compound & space group & method & formation energy [eV/atom] \\
\hline
NbCu2Ir & P4/mmm & PBE & -0.04 \\
Na$_8$Ni$_3$Ga$_4$ & P4/nmm, no. 129 & r²SCAN+rVV10 & -0.12 \\